[SG4] TaCu6Al5 (Cmmm): volume of the unit cell (Z = 2) = 320.7 Å³
[r²SCAN+U+rVV10] Ni(H3PO4)2(H2PO4)2 (P-1): volume of the unit cell (Z = 1) = 286.1 Å³, volume per atom = 9.230 Å³
[DFT (r2SCAN)] orthorhombic GaNi (Cmcm): volume of the unit cell (Z = 4) = 99.23 Å³
[DFT (r2SCAN)] monoclinic K2BaO4 (C2/m): volume of the unit cell (Z = 2) = 249.6 Å³
[DFT (r2SCAN)] GeNb9O9Br20F (Cm): volume of the unit cell (Z = 2) = 1959 Å³
[DFT (r2SCAN)] Ti5Se4 (I4/m): cell volume (18 atoms) = 328.1 Å³
[MS-PBEl] monoclinic Sb3AlNAs3 (Cm): unit cell volume = 400.5 Å³, number of formula units Z = 2, volume per atom = 25.03 Å³
[DFT (r2SCAN)] BaCaAs2 (P-6m2): cell volume V = 126.2 Å³, number of formula units Z = 1